{"compound": "carbon (C)", "space_group": "Fd-3m, no. 227", "system": "N_C defect", "method": "HSE06", "emission linewidth at 300 K for hole capture by the 0 charge state [eV]": 0.78}
{"compound": "zinc-blende BeS", "space_group": "F-43m", "system": "V on Be's site", "method": "r2SCAN with HSE06 band edges", "emission linewidth at 300 K for hole capture by the 0 charge state [eV]": 0.40}
{"compound": "Sr4RhTaO8", "space_group": "Cmmm", "system": "Li on Sr's site, site 4j at 0 0.15 0.5", "method": "r2SCAN with HSE06 band edges", "remark": "further charges may be stable", "photoluminescence linewidth at 300 K for recombination of a conduction-band electron with the defect in charge state 0 [eV]": 0.56}
{"compound": "CdZnSe2", "space_group": "Pmn21", "system": "F on Se's site, site 2a at 0 0.1 0.61", "method": "r2SCAN+rVV10 with HSE06 band edges", "emission linewidth at 300 K for hole capture by the -1 charge state [eV]": 0.41}